DFT results

With r²SCAN+rVV10, we obtain for CuAuAl₂Te₄ (space group #82) an effective mass of electrons of 0.13 m0.
With PBEsol, we obtain for SrAg₂S₂ (space group #164) an effective mass of electrons of 0.14 m0.
Calculations on RbBa₂Nb₃O₁₀ (space group #123) with r2SCAN yield an effective mass of electrons of 0.46 m0.
With r²SCAN+rVV10, we obtain for SiNCl (space group Pca21) an effective mass of electrons of 0.78 m0.
Calculations on Sn₂AsP (space group #160) with r²SCAN+rVV10 yield an effective mass of electrons of 0.39 m0.
Calculations on CuBr₂·4H₂O (space group #14) with r²SCAN+rVV10 yield an effective mass of electrons of 42.00 m0.
Calculations on LuVO₃ perovskite with r²SCAN+U yield an effective mass of electrons of 4.20 m0.
Calculations on mercuric cyanamide (HgCN₂) (space group #14) with r²SCAN+rVV10 yield an effective mass of electrons of 1.20 m0.
Calculations on C₄H₁₄Cl₂N₂ (space group #14) with r²SCAN+rVV10 yield an effective mass of electrons of 1.20 m0.
Calculations on C₁₂H₁₄N₂O₃S (space group #2) with r²SCAN+rVV10 yield an effective mass of electrons of 4.40 m0.
Calculations on RbIn₄I₅ (space group #87) with mTASK yield an effective mass of electrons of 0.46 m0.
With BLYP, we obtain for Li₃PTe₄ (space group #31) an effective mass of electrons of 0.68 m0.